Computed values

[HISS] Ta3Hg (space group Pm-3n): conventional cell volume (8 atoms) = 146.1 Å³
[GGA-PBEsol] PbSnSi2O8 (space group Cmm2, No. 35): conventional cell volume (Z = 2) = 246.7 Å³, volume per atom = 10.28 Å³
[PET-OMat-S (machine-learned potential)] AuUCsS3 (space group Cmcm, No. 63): conventional cell volume = 675.9 Å³, number of formula units Z = 4
[r²SCAN] Ta2MoZn (space group Fm-3m): conventional cell volume (Z = 4) = 262.4 Å³
[GGA-PBEsol] AgCaP (space group P6_3/mmc, No. 194): conventional cell volume (6 atoms) = 121.1 Å³
[PET-OMat-S (machine-learned potential)] Au3Pd4Mo (space group I4/mmm, No. 139): conventional cell volume = 259.3 Å³, number of atoms in the cell = 16
[HSE] zinc germanate (space group I-42m, No. 121): conventional cell volume = 186.8 Å³, number of formula units Z = 2
[DFT-LDA] palmierite-type Sr3P2O8: conventional cell volume (hexagonal axes, 39 atoms) = 472.1 Å³, volume per atom = 12.10 Å³
[DFT-LDA] Al6ThLu (space group P-6m2, No. 187): conventional cell volume (8 atoms) = 154.3 Å³
[r²SCAN] PtCrTe2 (space group C2/m): conventional cell volume (8 atoms) = 189.4 Å³
[GGA-PBEsol] Sn2CdMgP2As2 (space group P1, No. 1): conventional cell volume = 210.1 Å³, number of atoms in the cell = 8
[r²SCAN] GeSb2Se4 (space group R-3m, No. 166): conventional cell volume (hexagonal axes, Z = 3) = 510.3 Å³